Simulation summary

r2SCAN+rVV10 predicts that P-421c Pd4Se(001) on Cmcm HfGe2(010) has a work of interfacial separation of 3.94 J m⁻², a shortest nearest-neighbor distance across the interface of 2.46 Å and a ΔΦ (Pd₄Se relative to HfGe₂) of 0.904 eV.
r2SCAN gives NiRu4Ir4 (space group I4/mmm) an imaginary part of the dielectric constant due to interband transitions at 0.5 eV of 264, an imaginary part of the dielectric constant due to interband transitions at 0.75 eV of 153, an imaginary part of the dielectric constant due to interband transitions at 1 eV of 109, an imaginary part of the dielectric constant due to interband transitions at 1.25 eV of 75, an imaginary part of the dielectric constant due to interband transitions at 1.5 eV of 59 and an imaginary part of the dielectric constant due to interband transitions at 2 eV of 39.
r2SCAN predicts that ordered MnSn₀.₅Ge₀.₅ (space group P6/mmm) has a total magnetic moment per atom of 1.22 μB/atom.
r2SCAN predicts that Ag₄Cu₅ (001) (space group P-1) (film thickness 11.6 Å) has a density of states N(E) averaged over approximately EF ± 0.2 eV of 0.289 states/eV per atom.